wurtzite BeO [P63mc], F on O's site next to interstitial H
functional: r²SCAN
metastable transition level ε(+2/+1) measured from the VBM: 4.40 eV
metastable transition level ε(+1/0) measured from the VBM: 2.60 eV
metastable transition level ε(0/−1) measured from the VBM: 8.23 eV
metastable transition level ε(−1/−2) measured from the VBM: 7.35 eV
metastable transition level ε(−2/−3) measured from the VBM: 8.73 eV

gallium phosphide, Te replacing P complexed with O replacing P
functional: r²SCAN
remark: the host may rearrange around O_P–Te_P(0)
metastable transition level ε(+1/0) measured from the VBM: 0.29 eV